orthorhombic Ca2Zn3Al5 [Ibam] by r2SCAN => elastic constant (C44) 45.3 GPa, elastic constant (C55) 48.8 GPa, elastic constant (C66) 48.5 GPa
CsHgCdF6 [C2/m] by r²SCAN shifted to the HSE06 gap => refractive index at long wavelengths 1.79, electronic permittivity 3.20, birefringence at long wavelengths 0.431, birefringence at 589 nm 0.464, onset of direct absorption at 1 per μm 1.92 eV
Cu–Co–P glass (67 at.% Cu, 22 at.% Co and 11 at.% P) by r2SCAN (remark: a learned potential made the glass; the alloy has partly unmixed; some cells are partly ordered) => harmonic heat capacity (100 K) 0.252 J/(g K), harmonic heat capacity (150 K) 0.324 J/(g K), harmonic heat capacity (200 K) 0.361 J/(g K), harmonic heat capacity (250 K) 0.381 J/(g K), harmonic heat capacity (300 K) 0.393 J/(g K), harmonic heat capacity (400 K) 0.405 J/(g K)
CdSc2S4 [Fd-3m] by HSE06 => computed band gap 1.97 eV [lab value: band gap 2.3 eV (spinel)]
monoclinic InGaAl2N3As [Pm] by LDA => density of states within about 0.2 eV of the Fermi level 0.129 states/eV per atom
orthorhombic LaPtAg [Pmma] by r2SCAN => states at Fermi level with spin-orbit coupling 0.64 per eV per atom
monoclinic SrAg(SeO3)2 [C2/c] by HSE06 => electronic permittivity 3.65, refractive index 1.91, birefringence 0.457, reflectance below the gap 0.098, electronic polarisability 18.4 Å³ per formula unit
Ti4O5(001)/Sr4P2O(001) stack by r²SCAN+rVV10 => shortest distance across 2.34 Å, interface dipole -0.160 eV
monoclinic Ca2V2O7(O2) [C2/c] by r2SCAN => quadrupole coupling size (V) 3.72 MHz, highest NQR line (V) 0.795 MHz
Pm-3m ThTe(100) on I41/amd TiO2(112) by r²SCAN+rVV10 (remark: this method failed a lab check: work of separation) => work of separation 3.25 J/m²
monoclinic Ni5(PO4)2(P2O7)2 [P21/c] by r²SCAN+U => magnetic moment 0.30 μB/atom
Mg2RuPt9 [P4/mmm] by r2SCAN => plasma frequency 3.48 eV, rms Fermi velocity 3.15 ×10⁵ m/s, resistivity times mean free path 14.1 ×10⁻¹⁶ Ω m², lowest plasma frequency 2.17 eV, highest plasma frequency 3.97 eV, resistivity times mean free path along best axis 10.9 ×10⁻¹⁶ Ω m²
δ-GaSe [P63mc], at 600 K by r²SCAN+rVV10 => median speed (heat carriers along the best direction) 1.7 km/s, median lifetime (heat carriers along the best direction) 22 ps
orthorhombic FeSi2 [Cmce] by B3LYP => magnetic moment 0.00 μB/atom
orthorhombic Pd6Au2Si [Amm2] by HSE06 => computed band gap 0.00 eV
monoclinic K2Na2CeO4 [C2/m] by r2SCAN => vibrational free energy (50 K) 44 meV/atom, vibrational free energy (100 K) 42 meV/atom, vibrational free energy (200 K) 29 meV/atom, vibrational free energy (298 K) 7 meV/atom, vibrational free energy (600 K) -103 meV/atom, vibrational free energy (1000 K) -307 meV/atom
orthorhombic V5Ir [Cmmm], external pressure of 6 GPa by PBEsol => density of states within about 0.2 eV of the Fermi level 0.752 states/eV per atom
Co3Si2 [P-3m1] by r²SCAN, from the Fermi surface => mean plasma frequency 4.75 eV
tetragonal Cu2MnHfS4 [I-42m] by r2SCAN => hole mass (in the ab plane) 2.3 m_e, hole mass (along c) 4.0 m_e
Ag2BaGeS4(001)/RbCaF3(100) stack by r²SCAN+rVV10 => work of separation 0.45 J/m², shortest distance across 2.75 Å, interface dipole 2.19 eV
cubic Ca6TiO8 [Fm-3m] by PBEsol (remark: without LO-TO splitting) => highest zone-center phonon 577 cm-1
tetragonal FeGa3 [P42/mnm], N dopant on a Ga site (3-fold site), sublattice concentration 1/24 by HSE06 (remark: doubtful: it includes the strain energy of another functional's geometry) => substitution energy 3.67 eV
Na(110)/Pd2Si(10-10) stack by r²SCAN+rVV10 => shortest distance across 2.79 Å, contact potential -1.78 eV
hexagonal KIF2 [P63/mmc] by PBEsol+D3(BJ) (remark: without LO-TO splitting) => highest zone-center phonon 476 cm-1
cubic Nb2MnFe [Fm-3m] by r2SCAN => mean Bader charge (Nb) 0.74 e, mean Bader charge (Mn) -0.74 e, mean Bader charge (Fe) -0.73 e
Ag4Se2F [Cmcm] by r2SCAN => resistivity times mean free path along worst axis 568 ×10⁻¹⁶ Ω m²
TmLa2O4I [P4/mmm] by PBEsol => volume 19.1 Å³/atom
monoclinic ordered In0.125Al0.875N [Cm], Mg dopant on an In site by DD-RSH-CAM (remark: further charges may be stable) => zero phonon line (electron capture at charge 0) 4.05 eV, relaxation energy (electron capture at charge 0) 0.85 eV, mean phonon energy (electron capture at charge 0) 71 meV, lower bound on the Huang Rhys factor (electron capture at charge 0) 12.0, classical barrier to nonradiative capture (electron capture at charge 0) 3.00 eV, emission peak if radiative (electron capture at charge 0) 3.20 eV
AgBiS2 [R-3m], interstitial Ag by r²SCAN with HSE06 band edges => transition level above valence band (+1/0) 1.11 eV, transition level below conduction band (+1/0) 0.00 eV
amorphous B0.534N0.466:H (12 at.% H, mass density 2.816 g cm⁻³) by r²SCAN+rVV10 (remark: a learned potential made the glass; the glass is under strong stress; this method failed its lab check; its conductivities tend to be low) => Allen-Feldman thermal conductivity at 300 K 1.89 W/(m K), thermal diffusivity at 300 K 0.799 mm²/s
rhombohedral LaCo [R-3m] by PBEsol => density of states within about 0.2 eV of the Fermi level 1.543 states/eV per atom, mean Fermi velocity 1.711 10⁵ m/s
monoclinic Sr2Fe2Sn2N [C2/m] by r2SCAN => magnetic moment 0.00 μB/atom